We ran HSE06 on Ge3Si [Pmma] (-1.5% biaxial strain in the (010) plane) and found that its calculated E_g (direct) is 0.898 eV.

When GeMo2O8Sn [Imm2] is calculated with PBEsol+SOC (remark: not the ground state), the electronic density of states near the Fermi level (within about 0.4 eV) is 0.283 states/eV per atom, the max. atomic spin moment m_s is 1.640 μ_B and the largest single-atom μ_orb (magnitude) is 0.060 μ_B.

We ran r2SCAN+rVV10 on potassium sodium plutonium bromide (KNaPu2Br8) [P2/m] and found that its distance to the convex hull is 66 meV atom⁻¹, its cohesive energy is 3.65 eV per atom, its crystallographic density D_x is 4.71 g/cm³ and its SOC-corrected formation energy is -1.851 eV per atom.

When the (11-20) face of hafnium niobium nitride (Hf3NbN4) [R-3m] (6.3 Å film) is calculated with HISS, the WF is 3.18 eV.

We ran r2SCAN on rhodium palladium germanide (RhPdGe2) [Pmn2_1] and found that its interband imaginary permittivity ε″ at 3 eV is 17 and its interband imaginary permittivity ε″ at 5 eV is 12.

When conduction electrons in fcc lanthanum trihydride is calculated with r2SCAN+SOC (remark: The undoped crystal's own electrons and holes change the coefficient by 10 μV/K or more up to 10¹⁹ per cm³ at 300 K, up to 10²⁰ at 600 K and up to 10²⁰ at 900 K, and the second set's often at heavier doping and lower temperature too. Those values, of which some even have their sign reversed, hang on the gap, and on giving electrons and holes the same relaxation time. r2SCAN usually makes a gap too narrow. HSE06 gives these bands a gap of 0.21 eV), the Seebeck coefficient at room temperature and a carrier concentration of 1e+18 cm⁻³ is -24 uV/K, the Seebeck coefficient at room temperature and a carrier concentration of 1e+19 cm⁻³ is -292 uV/K, the Seebeck coefficient at room temperature and a carrier concentration of 1e+20 cm⁻³ is -185 uV/K and the Seebeck coefficient at room temperature and a carrier concentration of 1e+21 cm⁻³ is -93 uV/K.

We ran r2SCAN on La2Ti2O5Se2 [C2/m] (at 300 K) and found that its phononic part of the thermal conductivity is 3.6 W/mK, its isotopically pure lattice thermal conductivity is 3.6 W/mK, its lattice thermal conductivity κ_L for 100 nm grains is 2.7 W/mK, its lattice heat diffusivity is 1.7 mm²/s, its isochoric heat capacity Cv is 2.03 MJ/(m³ K) and its heat-capacity-weighted anharmonic linewidth (% of frequency) is 4.2.

We ran HSE06 on NaIn2UBr6 [R3] and found that its maximum absolute local magnetic moment on U (atomic-sphere integration) is 2.78 μ_B.

When strontium calcium fluoride (Sr2CaF6) [Immm] (at 300 K) is calculated with r2SCAN, the frequency at 50% cumulative lattice thermal conductivity for 100 nm grains is 89 cm-1 and the frequency at 90% cumulative lattice thermal conductivity for 100 nm grains is 245 cm-1.

When the (001) Br2Hg2S2Sn surface [P2_1/c] (terminated by 2 Br (out of HgBr2), with Sn, S and Sn beneath, from the bulk band edges) is calculated with r2SCAN+rVV10, the E_vac − E_VBM is 6.07 eV.

We ran r2SCAN+SOC on Mn7FeO10Cl3 [Fm-3m] and found that its Fe orbital moment for magnetization along the a axis is 0.015 μ_B.

When calcium niobium molybdenum oxide (Ca2NbMoO6) [C2/m] is calculated with HSE06, the maximum absolute local magnetic moment on Mo (atomic-sphere integration) is 1.60 μ_B.

When CuTaNbTe4 [Pm] is calculated with r2SCAN, the maximum ρλ over the transport axes is 83.4 ×10⁻¹⁶ Ω m².

When lanthanum bismuth oxide (La4Bi2O9) [P1] is calculated with r2SCAN, the frequency of the highest polar LO mode is 604 cm-1.

We ran r2SCAN on lanthanum nickel silicide (LaNi2Si) [Cmcm] and found that its R(450 nm) is 48 %, its R(550 nm) is 55 %, its R(633 nm) is 54 % and its R(650 nm) is 54 %.

We ran r2SCAN+rVV10 with HSE06 band edges on R-3m AgInO2(01-12) on Pmn21 AgCd2GaS4(100) and found that its valence band offset ΔE_v (positive if lower in AgCd2GaS4) is 0.0390 eV and its conduction band offset ΔE_c (positive if lower in AgCd2GaS4) is -0.570 eV.

We ran HSE06 on aluminum arsenite [Pnma] and found that its calculated smallest direct gap is 4.95 eV.

We ran r2SCAN+rVV10 on AsAu2Te [Cm] and found that its Fermi-level density of states g(E_F) in the presence of SOC is 0.29 per eV per atom.

When AlAs6B2GaIn2 [P1] is calculated with SCAN+rVV10 (remark: doubtful: it includes the strain energy of another functional's geometry), the formation energy from the elements is -0.13 eV per atom.

We ran r2SCAN on Ti4BN2 [Cmcm] and found that its maximum ρλ over the transport axes is 29.0 ×10⁻¹⁶ Ω m².

We ran r2SCAN on orthorhombic scandium molybdate and found that its rigidity modulus is 23.7 GPa, its modulus of elasticity in tension is 57.4 GPa, its Poisson's coefficient ν is 0.21, its crystallographic density D_x is 3.06 g/cm³, its bulk modulus of elasticity is 29.5 GPa and its A^U is 0.97.

When the Ti-Co-Al compound TiCoAl2 [Cmmm] is calculated with rev-vdW-DF2, the electronic density of states near the Fermi level (within about 0.4 eV) is 0.762 states/eV per atom.

We ran r2SCAN on the Ta-Cr-Ru compound Ta2CrRu [Fm-3m] and found that its lowest zone-centre optic mode frequency (negative when imaginary) is 169.2 cm-1.

We ran r2SCAN with HSE06 band edges on a Zn dopant on an In site in InPS4 [I-4] (in the growth that favours it most) and found that its formation energy at the VBM for charge state +3 is 1.59 eV, its formation energy at the VBM for charge state +2 is 0.98 eV, its formation energy at the VBM for charge state +1 is 0.81 eV, its formation energy at the VBM for charge state 0 is 1.09 eV and its formation energy at the VBM for charge state -1 is 1.84 eV.